We ran G0W0@r2SCAN (with r2SCAN's spin-orbit coupling added) on Zn$_5$SeS$_4$ [I$\bar{4}$, No. 82] and found that its computed spin-orbit-corrected G0W0 minimum direct gap is 3.47 eV and its smallest vertical gap minus band gap by single-shot GW including spin-orbit effects is 0.00 eV.